Simulation summary

r²SCAN gives orthorhombic Mn3 Se8 Ta2 (Pbam, #55) a compression modulus of 25 GPa.

r2SCAN+rVV10 predicts that CrTa2SeS5 (Cm) has a compression modulus of 46 GPa.